First-principles data

| Formula | Space group | Method | Result |
|---|---|---|---|
| Fe<sub>6</sub>IrPtAl<sub>8</sub> | I4/mmm | MACE-MPA-0 (machine-learned potential) | volume of the unit cell 395.3 Å³; number of atoms in the cell 32 |
| Na<sub>3</sub>CrBr<sub>6</sub> | P-31c | PBEsol | volume of the conventional unit cell (20 atoms) 565.5 Å³ |
| Ti<sub>2</sub>PSb | P6<sub>3</sub>/mmc | PBEsol | volume of the conventional unit cell (8 atoms) 139.8 Å³ |
| Sr<sub>8</sub>Ca<sub>8</sub>Y<sub>7</sub>Ru<sub>8</sub>O<sub>45</sub>(BO<sub>3</sub>) | P1 | r2SCAN | conventional cell volume 1062 Å³; number of formula units Z 1 |
| NbTi<sub>3</sub>O<sub>8</sub> | Cm | MACE-MPA-0 (machine-learned potential) | conventional cell volume (24 atoms) 308.1 Å³ |
| LaZn<sub>3</sub>Al | I-4m2 | r2SCAN | volume of the conventional unit cell (Z = 2) 196.0 Å³ |
| Ti4Ni2O | Fd-3m | AM05 | cell volume 1396 Å³; number of atoms in the cell 112; volume per atom 12.46 Å³ |
| Ca<sub>2</sub>C<sub>3</sub>H<sub>3</sub>IBr<sub>3</sub> | P-3 | r2SCAN | cell volume V 526.8 Å³; number of formula units Z 2 |
| SrDy2O4 | Pnma | r2SCAN | unit-cell volume (28 atoms) 408.5 Å³ |
| Lu<sub>3</sub>Sc<sub>3</sub>TaO<sub>12</sub> | R3 | r2SCAN | conventional cell volume (hexagonal axes, Z = 3) 686.5 Å³ |
| CuIn<sub>4</sub> | I4/mmm | r2SCAN | cell volume (Z = 2) 224.5 Å³ |
| In<sub>4</sub>AlN<sub>5</sub> | I4/mmm | SevenNet-0 (machine-learned potential) | unit cell volume 246.7 Å³; number of formula units Z 2; volume per atom 12.33 Å³ |
| Rb5RhTeO2 | P4/mmm | SevenNet-l3i5+D3(BJ) (machine-learned potential) | cell volume (Z = 1) 298.4 Å³; volume per atom 33.15 Å³ |
| FeIr4In3 | P4/mmm | r²SCAN-L | conventional cell volume (8 atoms) 130.2 Å³ |
| KRbSn2O3 | R-3m | MACE-MPA-0+D3(BJ) (machine-learned potential) | unit-cell volume (hexagonal axes) 484.6 Å³; number of formula units Z 3 |
| KW<sub>2</sub>N<sub>3</sub> | P-6m2 | r2SCAN | volume of the unit cell 69.12 Å³; number of formula units Z 1 |
| Si<sub>3</sub>Sb<sub>4</sub> | P6<sub>3</sub>/m | PBE | cell volume 461.1 Å³; number of formula units Z 2 |
| Mn1 O4 W1 | Cmcm, orthorhombic | r²SCAN+U | cell volume V 344.2 Å³; number of formula units Z 4 |
| Ta6Au5C4 | P63/mmc | r2SCAN | unit cell volume (Z = 2) 436.8 Å³; volume per atom 14.56 Å³ |
| VO<sub>2</sub>(R) | - | rev-vdW-DF2 | cell volume (Z = 2) 59.09 Å³ |
| TiTaCr | C2 | r2SCAN | volume of the unit cell (144 atoms) 2326 Å³ |
| defect chalcopyrite MnGa<sub>2</sub>Se<sub>4</sub> | - | PBE | volume of the conventional unit cell (14 atoms) 360.4 Å³ |
| ZrSc<sub>3</sub>Mo<sub>6</sub>Cr<sub>2</sub> | R3m | HSE06 | unit cell volume (hexagonal axes) 615.1 Å³; number of formula units Z 3; volume per atom 17.09 Å³ |
| WTa<sub>2</sub> | P-3m1 | r2SCAN | conventional cell volume (Z = 1) 51.64 Å³ |